r2SCAN's bands fitted to HSE06's (with spin-orbit coupling) predicts that Ag2MgSiTe4 (space group I-42m, no. 121) (temperature: 600, bands: hse06, carriers: holes, doping: 19) has a HSE06+SOC band gap of the bands used of 1.19 eV. r2SCAN meta-GGA gives Co3Rh4 (space group I4/mmm) a real dielectric function ε1(633 nm) of -16 and an imaginary part of the relative permittivity at 633 nm of 28.